DFT results

Task: estimate the r2SCAN+rVV10 result for K6Br5Cl (C2/m).
Answer: average Bader charge of K 0.84 e, average Bader charge of Br -0.84 e and average Bader charge of Cl -0.86 e